Calculated properties

## Im-3m Na(111) on R-3m CdCl2(0001)
r²SCAN+rVV10 with HSE06 band edges results
remark: this method failed a lab check: a barrier's change between two metals on one substrate
electron Schottky barrier: -0.0315 eV
hole Schottky barrier: 4.89 eV

## RhGe on a 6H-SiC(0001) substrate
r²SCAN with HSE06 band edges results
remark: this method failed its lab check
electron Schottky barrier: 1.35 eV
hole Schottky barrier: 1.56 eV